Computed values

Rb<sub>15</sub>Ag<sub>8</sub>Tb<sub>8</sub>CuCl<sub>48</sub> (R3m) was studied in r2SCAN+rVV10 (remark: 4f moments left out), where its total spin moment equals 0.00 μB per formula unit.